DFT results

Within HSE06, CuCNTe (P63mc) is found to have an onset energy of strong light absorption (abs. coeff. 10/μm) of 3.829 eV, an optical reflectivity at a wavelength of 589 nm of 15.66 %, a real refractive index (589 nm) of 2.310, an Im(ñ) at 589 nm of 0.000, a real refractive index (193 nm) of 1.671 and an Im(ñ) at 193 nm of 1.185. Within DD-RSH-CAM, Zr2HfGeO8 (#2) (m/n superlattice, m = 2, n = 2) is found to have an onset energy of strong light absorption (abs. coeff. 10/μm) of 7.163 eV, an optical reflectivity at a wavelength of 589 nm of 11.13 %, a real refractive index (589 nm) of 2.001, an Im(ñ) at 589 nm of 0.000, a real refractive index (193 nm) of 2.370 and an Im(ñ) at 193 nm of 0.000. Li3N (Cmcm) was studied in mTASK, where its onset energy of strong light absorption (abs. coeff. 10/μm) equals 3.832 eV, its optical reflectivity at a wavelength of 589 nm equals 11.15 %, its real refractive index (589 nm) equals 2.003, its Im(ñ) at 589 nm equals 0.000, its real refractive index (193 nm) equals 2.276 and its Im(ñ) at 193 nm equals 1.045. In experiments on Li3N (P6/mmm), the refractive index is 2.12 (at 589 nm, only one index listed). HgBrI (#36) was studied in r2SCAN, where its onset energy of strong light absorption (abs. coeff. 10/μm) equals 3.299 eV, its optical reflectivity at a wavelength of 589 nm equals 14.69 %, its real refractive index (589 nm) equals 2.243, its Im(ñ) at 589 nm equals 0.000, its real refractive index (193 nm) equals 1.593 and its Im(ñ) at 193 nm equals 1.427. Be4IrAl (F-43m) was studied in mBJ, where its onset energy of strong light absorption (abs. coeff. 10/μm) equals 1.559 eV, its optical reflectivity at a wavelength of 589 nm equals 48.52 %, its real refractive index (589 nm) equals 5.072, its Im(ñ) at 589 nm equals 1.593, its real refractive index (193 nm) equals 2.544 and its Im(ñ) at 193 nm equals 2.803. Within r2SCAN, Al2B6N5P3 (P3m1) (+2% uniaxial strain along [1-100], other dimensions held) is found to have an onset energy of strong light absorption (abs. coeff. 10/μm) of 3.720 eV, an optical reflectivity at a wavelength of 589 nm of 21.33 %, a real refractive index (589 nm) of 2.716, an Im(ñ) at 589 nm of 0.021, a real refractive index (193 nm) of 3.136 and an Im(ñ) at 193 nm of 1.414. Al4CO4 (aluminum tetraoxycarbide) (#36) ([010]–[100] shear strain: +6.75%) was studied in r2SCAN, where its onset energy of strong light absorption (abs. coeff. 10/μm) equals 5.522 eV, its optical reflectivity at a wavelength of 589 nm equals 8.395 %, its real refractive index (589 nm) equals 1.816, its Im(ñ) at 589 nm equals 0.000, its real refractive index (193 nm) equals 2.287 and its Im(ñ) at 193 nm equals 0.393. In experiments on unstrained Al4CO4 (orthorhombic), the refractive index is 2.01 (at 589 nm, greatest principal value). 8H-silicon carbide ([11-20]–[1-100] shear strain: +3.6%) was studied in evGW0@r2SCAN, where its onset energy of strong light absorption (abs. coeff. 10/μm) equals 5.622 eV, its optical reflectivity at a wavelength of 589 nm equals 19.11 %, its real refractive index (589 nm) equals 2.554, its Im(ñ) at 589 nm equals 0.000, its real refractive index (193 nm) equals 3.723 and its Im(ñ) at 193 nm equals 0.588. Measurements on unstrained SiC (4H, P63mc) find a refractive index of 2.6 (300 K, approximate, below the gap and above infrared absorption bands).